Computed values

GaAlO3 (R3) by PET-OMat-S (machine-learned potential) → unit cell volume (hexagonal axes) 295.0 Å³, number of formula units Z 6
HfZrTi2O8 (Cm) by PBEsol → volume of the unit cell 316.0 Å³, number of atoms in the cell 24, volume per atom 13.17 Å³
MoTiGe (Pmmn, no. 59) by r2SCAN → unit cell volume 95.16 Å³, number of atoms in the cell 6, volume per atom 15.86 Å³
ordered AlAs$_{0.25}$Sb$_{0.75}$ (Pmm2, no. 25) by r2SCAN → volume of the conventional unit cell (8 atoms) 221.6 Å³
Au$_{7}$PtTi (Imm2, no. 44) by r2SCAN → cell volume V (Z = 2) 309.0 Å³
calcium difluoride (CaF$_{2}$) (Fm$\bar{3}$m, no. 225) by AM05 → cell volume V 161.2 Å³, number of atoms in the cell 12, volume per atom 13.44 Å³
AgMgBa (P$\bar{6}$m2, no. 187) by PBEsol → unit cell volume 94.04 Å³, number of atoms in the cell 3
PbZnTe$_{2}$ (P4/mmm, no. 123) by PET-OMAD-S (machine-learned potential) → unit-cell volume 114.4 Å³, number of atoms in the cell 4
strontium sulphate (SrSO$_{4}$) (Cmcm, no. 63) by r²SCAN+rVV10 → conventional cell volume 342.5 Å³, number of atoms in the cell 24
In$_{2}$CuNi$_{2}$Pd (Cmmm, no. 65) by r2SCAN → unit-cell volume (12 atoms) 204.5 Å³
Mg$_{9}$La$_{2}$Sb$_{8}$ (C2, no. 5) by r²SCAN+rVV10 → unit cell volume 1125 Å³, number of atoms in the cell 38, volume per atom 29.60 Å³
SnCs$_{3}$Br$_{7}$ (P4/mbm, no. 127) by r²SCAN+rVV10 → unit cell volume (22 atoms) 843.9 Å³, volume per atom 38.36 Å³
Ti5GaAl4 (P4/mmm) by PBEsol → volume of the conventional unit cell 156.5 Å³, number of atoms in the cell 10
MoNb (Cmmm, no. 65) by CHGNet 0.3.0 (machine-learned potential) → conventional cell volume (4 atoms) 68.13 Å³
GaLuSb (Imma, no. 74) by MACE-MPA-0 (machine-learned potential) (remark: doubtful: it relaxed to a cell whose proportions differ from the given one's by over 8%) → cell volume V (Z = 4) 307.7 Å³
Au$_{2}$NbZrGe$_{4}$ (P4mm, no. 99) by r2SCAN → unit cell volume (Z = 1) 140.6 Å³
NaZnAs (P4/nmm) by PBEsol → cell volume (6 atoms) 119.7 Å³
Ga$_{4}$Rh$_{4}$Nd (P4/nmm, no. 129) by r2SCAN → cell volume 291.1 Å³, number of formula units Z 2, volume per atom 16.17 Å³
In$_{2}$BaO$_{4}$ (Fd$\bar{3}$m, no. 227) by MACE-MPA-0 (machine-learned potential) → cell volume V 949.8 Å³, number of atoms in the cell 56
ScSbO3 (R3m) by HSE06 → unit cell volume (hexagonal axes, 15 atoms) 222.2 Å³, volume per atom 14.81 Å³
Sn$_{3}$AsTe$_{2}$ (P$\bar{3}$m1, no. 164) by r²SCAN+rVV10 → volume of the conventional unit cell 171.5 Å³, number of formula units Z 1
U$_{2}$SbN$_{2}$ (I4/mmm, no. 139) by PBEsol → cell volume V (10 atoms) 176.4 Å³
GaEu$_{3}$O (Pm$\bar{3}$m, no. 221) by PBE → volume of the unit cell (5 atoms) 121.4 Å³, volume per atom 24.28 Å³
AlB2-type ZrB2 (P6/mmm) by r2SCAN → volume of the conventional unit cell 30.85 Å³, number of atoms in the cell 3, volume per atom 10.28 Å³